SrCaSn2O6 (P4/mmm) was studied in r2SCAN meta-GGA, where its unit cell volume equals 131.7 Å³, its number of formula units Z equals 1 and its volume per atom equals 13.17 Å³.
Within DFT-LDA, beta-krypton difluoride is found to have a unit cell volume of 104.3 Å³ and a number of formula units Z of 2.
Within PBE+U, pre-perovskite lead titanate is found to have a unit cell volume (Z = 8) of 623.3 Å³ and a volume per atom of 15.58 Å³.
half-Heusler MnNiSb (F-43m) was studied in GGA-PBE, where its unit cell volume equals 206.3 Å³ and its number of atoms in the cell equals 12.
BaIr2P2 (P3221) was studied in r2SCAN meta-GGA, where its unit cell volume (Z = 3) equals 293.9 Å³.
Within OFR2, GeSi7 (P3m1, No. 156) is found to have a unit cell volume of 161.8 Å³ and a number of formula units Z of 1.
Within GGA-PBEsol, VRuCoSi3 (Pmm2, No. 25) is found to have a unit cell volume of 83.67 Å³ and a number of atoms in the cell of 6.
IrRhAl2 (Cmme) was studied in r2SCAN meta-GGA, where its unit cell volume (Z = 4) equals 221.5 Å³.
Within r2SCAN meta-GGA, In2AlP2As (Imm2, No. 44) is found to have a unit cell volume of 295.7 Å³ and a number of atoms in the cell of 12.
bcc lithium was studied in revPBE+D3, where its unit cell volume (2 atoms) equals 34.76 Å³.
Within optB88-vdW, Pt2AuZn3 (P4/mmm) is found to have a unit cell volume of 89.73 Å³ and a number of formula units Z of 1.
Within r2SCAN meta-GGA, LiBiS2 (R-3m) is found to have a unit cell volume (hexagonal axes, 12 atoms) of 258.5 Å³.
Mn3N (I4/mmm) was studied in r2SCAN meta-GGA, where its unit cell volume equals 290.6 Å³, its number of atoms in the cell equals 24 and its volume per atom equals 12.11 Å³.
Ir2Ga (Pnma, No. 62) was studied in r2SCAN meta-GGA, where its unit cell volume equals 169.1 Å³ and its number of formula units Z equals 4.
Within PBE0, Rb2MgF6 (P2/m, No. 10) is found to have a unit cell volume of 167.0 Å³ and a number of atoms in the cell of 9.
Within r2SCAN meta-GGA, Ni12As5 (I4/m, No. 87) is found to have a unit cell volume (Z = 2) of 406.0 Å³.
Within GGA-PBEsol, Cu2InAlS2TeSe (P1, No. 1) is found to have a unit cell volume of 531.7 Å³ and a number of formula units Z of 3.
TaRh (Pmma, No. 51) was studied in r2SCAN meta-GGA, where its unit cell volume equals 187.7 Å³ and its number of formula units Z equals 6.
LaRhSe3 (Pnma) was studied in r2SCAN meta-GGA, where its unit cell volume (20 atoms) equals 446.0 Å³.
TaCu3 (P-6m2, No. 187) was studied in r2SCAN meta-GGA, where its unit cell volume equals 54.27 Å³ and its number of formula units Z equals 1.
Within DFT-LDA, VInO2 (R-3m, No. 166) (remark: doubtful) is found to have a unit cell volume (hexagonal axes) of 143.5 Å³, a number of formula units Z of 3 and a volume per atom of 11.96 Å³.
Within r²SCAN+D3(BJ), Sb2Se2S (C2/m, No. 12) is found to have a unit cell volume (Z = 2) of 260.1 Å³ and a volume per atom of 26.01 Å³.
Within vdW-DF-cx, CuNbF6 (Fm-3m, No. 225) is found to have a unit cell volume (Z = 4) of 543.0 Å³ and a volume per atom of 16.97 Å³.
Within HSEsol, Cu2HgGeTe2Se2 (C2, No. 5) is found to have a unit cell volume of 401.0 Å³ and a number of atoms in the cell of 16.